Simulation summary

Formula & Symmetry & Theory & Result \\
\hline
NbWMoS6 & P3m1 & r2SCAN+rVV10 & cell volume 165.8 Å³; number of formula units Z 1 \\
Cu4 Na1 Se3 Te1 & P$\bar{6}$m2 & r²SCAN & cell volume 369.9 Å³; number of atoms in the cell 18; volume per atom 20.55 Å³ \\
Al1 Ga1 In4 Sb6 & Cm & r²SCAN & cell volume (Z = 2) 795.1 Å³; volume per atom 33.13 Å³ \\
Al1 As1 In2 Sb2 & P3m1 & MACE-MPA-0 (machine-learned potential) & cell volume 189.5 Å³; number of formula units Z 1; volume per atom 31.58 Å³ \\
Cd1 Si2 Sr1 Zn1 & I$\bar{4}$m2 & SCAN & cell volume 205.8 Å³; number of atoms in the cell 10 \\
Sr6TiRu3TaO18 & R3 & r²SCAN & cell volume (hexagonal axes, Z = 3) 1101 Å³ \\
L12 TiPt3 & Pm-3m & GGA-PBEsol & cell volume 59.37 Å³; number of formula units Z 1 \\
N6 P1 Sb1 Zn4 & Cm & MS-B86bl & cell volume (24 atoms) 286.5 Å³ \\
Al1 Ga2 P3 & P3m1 & PET-OMat-S (machine-learned potential) & cell volume 125.2 Å³; number of formula units Z 1 \\
Al1 Ga2 Sb3 & Imm2 & GGA-PBEsol & cell volume (12 atoms) 350.1 Å³ \\
Br2 Cl2 Li2 Mg1 & Cmmm & PET-MAD-S 1.6 (machine-learned potential) & cell volume 300.9 Å³; number of atoms in the cell 14; volume per atom 21.49 Å³ \\
Ta5 W3 & Im$\bar{3}$m & vdW-DF3-opt2 & cell volume 272.1 Å³; number of formula units Z 2; volume per atom 17.01 Å³ \\
C1 Er2 Sn1 & P6$_3$/mmc & r²SCAN & cell volume 172.4 Å³; number of atoms in the cell 8 \\
D022 VPd$_3$ & - & r²SCAN & cell volume 115.9 Å³; number of atoms in the cell 8; volume per atom 14.49 Å³ \\
Al3 Pd2 Sc3 Si1 & P$\bar{6}$2m & r²SCAN & cell volume (9 atoms) 157.7 Å³ \\
Ag4 S7 Te1 & P1 & r²SCAN & cell volume 272.3 Å³; number of formula units Z 1 \\